When orthorhombic Ti6Co5Pt (space group Immm) is calculated with r²SCAN, the shortest Ti–Co bond length is 2.57 Å and the shortest Ti–Pt bond length is 2.66 Å.
We ran r2SCAN shifted to the HSE06 gap on orthorhombic NaAg(NO2)2 (space group Fdd2) and found that its n_a(589 nm) is 1.55, its refractive index n along [010] at λ = 589 nm is 2.00 and its index of refraction for c-polarized light (589 nm) is 1.70.
When monoclinic LiSi2As3 (space group Cc) is calculated with r²SCAN, the volume per atom is 21 Å^3/atom.
When trigonal Ta2GeSeTe (space group P3m1) is calculated with HSE06+D3(BJ) (remark: doubtful: it includes the strain energy of another functional's geometry), the heat of formation is -0.4 eV atom⁻¹.
We ran HSE on LaPdSb (space group F-43m) (on the lattice of ErPdSb) and found that its lowest Γ-point phonon frequency excluding acoustic modes (imaginary reported as negative) is 151.3 cm^-1.
We ran r2SCAN+rVV10 on tetragonal Ag2WSe4 (space group I-42m) and found that its bulk modulus is 24 GPa.
We ran r2SCAN+rVV10 on Ag (111) on AlF3 (01-12) (remark: this method failed a lab check: work of separation) and found that its ideal work of separation (W_sep) is 0.36 J/m2.
We ran r²SCAN on monoclinic Hf2Zr3Rh2 (space group C2/m) and found that its Bader volume averaged over Hf sites is 19.7 Å^3, its Bader volume averaged over Zr sites is 17.8 Å^3 and its Bader volume averaged over Rh sites is 25.1 Å^3.
When tetragonal GaAl4P5 (space group I-4m2) (on the lattice of GaAl4As5) is calculated with GGA-PBEsol (remark: doubtful), the electron effective mass is 0.24 m_0.
We ran WC on monoclinic In5GaN2As4 (space group Cm) (remark: doubtful: it includes the strain energy of another functional's geometry) and found that its heat of formation is 0.0 eV atom⁻¹.
When tetragonal Ca2CuN2 (space group I4/mmm) is calculated with HSE, the calculated bandgap E_g for a single spin orientation is 2.46 eV.
We ran r²SCAN on orthorhombic Zr3Co2Zn9 (space group Immm) and found that its Zr-4d N(E_F) per eV per Zr atom is 1.03, its Co-3d N(E_F) per eV per Co atom is 0.79 and its Zn-3d N(E_F) per eV per Zn atom is 0.015.